Task: estimate the r2SCAN result for Tl3SmLi4 (space group No. 46).
Answer: conventional cell volume (32 atoms) 682.2 Å³

Task: estimate the PBEsol result for HfV2Mn (space group Immm).
Answer: conventional cell volume (Z = 2) 112.9 Å³

Task: estimate the r2SCAN result for rock salt YP (space group No. 225).
Answer: conventional cell volume (Z = 4) 183.4 Å³

Q: What does r2SCAN give for GaPa6Si (space group No. 225)?
A: The conventional cell volume is 714.2 Å³ and the number of formula units Z is 4.

Task: estimate the rVV10 result for GaNaTe2 (space group No. 140).
Answer: conventional cell volume 472.4 Å³ and number of formula units Z 4

Q: What does r2SCAN+rVV10 give for Te4O9 (space group R-3)?
A: The conventional cell volume (hexagonal axes, 78 atoms) is 1090 Å³ and the volume per atom is 13.97 Å³.

Task: estimate the vdW-DF3-opt2 result for W3Se2Te4 (space group No. 187).
Answer: conventional cell volume 221.0 Å³ and number of atoms in the cell 9

Task: estimate the r2SCAN result for La4Ru2Ag3 (space group C2/c).
Answer: conventional cell volume 948.2 Å³, number of formula units Z 4 and volume per atom 26.34 Å³